Computed values

We ran r²SCAN+rVV10 shifted to the HSE06 gap on RbHoSiSe4 (P2_1/m) (remark: 4f levels left out) and found that its onset of direct absorption at 1 per μm is 3.33 eV, its calculated onset above band gap is 0.56 eV, its onset of direct absorption at 10 per μm is 3.83 eV, its direct absorption at 589 nm is 0.00 per μm and its efficiency of an ideal solar cell 0.5 μm thick by direct absorption is 2.1 %.

We ran r²SCAN on FeRh4ZnIn2 (P4/mmm) and found that its lowest optical phonon at the zone centre (negative if imaginary) is 89.26 cm⁻¹.

When monoclinic strontium aluminate is calculated with a photodiode's simulation (drift-diffusion, with HSE06's gap and AMSET on r²SCAN's bands), the photodiode bandwidth is 0.07 GHz, the bandwidth-efficiency product is 0.03 GHz, the saturation current density is 19.7 A/cm² and the quantum efficiency at 193 nm is 47 %.

We ran r²SCAN+U on Cu3Cr(PO4)4 (Pm) and found that its energy above hull is 127 meV/atom and its density is 3.64 g/cm³.

We ran r²SCAN+rVV10 on zirconium tribromide (P6_3/mcm) and found that its gap slope with pressure is -73.7 meV/GPa, its calculated gap slope with log volume is 1.04 eV, its calculated least direct gap slope with log volume is 0.31 eV, its log moment slope with log volume is 0.45 and its hydrostatic bulk modulus is 14.2 GPa.

When AgAsO2 (C2) is calculated with r²SCAN, the elastic constant (C11) is 80.3 GPa, the elastic constant (C12) is 36.7 GPa, the elastic constant (C13) is 40.8 GPa, the elastic constant (C22) is 72.8 GPa, the elastic constant (C23) is 30.3 GPa and the elastic constant (C33) is 75.1 GPa.

We ran r²SCAN on the (001) surface of Ag2HgGeSeS3 (Cm) (remark: may be polar) and found that its surface energy is 0.87 J/m².

When CaLa2Rh9 (R-3m) is calculated with r²SCAN, the electrons per atom (filled shells, La 5d) is 2.2, the band centre from the Fermi level (filled shells, La 5d) is -2.40 eV, the electrons per atom (filled shells, La 4f) is 0.2, the band centre from the Fermi level (filled shells, La 4f) is -1.66 eV, the electrons per atom (filled shells, Rh 4d) is 8.3 and the band centre from the Fermi level (filled shells, Rh 4d) is -2.43 eV.